[r²SCAN] Ni3PdSi4 (P21/m) (remark: metallic, and in good metals electrons carry most of the heat): electronic heat conductivity λe at 300 K by the Wiedemann–Franz–Lorenz law = 52 W/(m·K), Pugh's ductility index (B/G) = 2.21, longitudinal wave speed cL = 6.61 km/s, vt = 3.51 km/s, average acoustic velocity = 3.93 km/s, Debye temperature = 502 K, amorphous limit of the lattice thermal conductivity = 1.4 W/(m·K)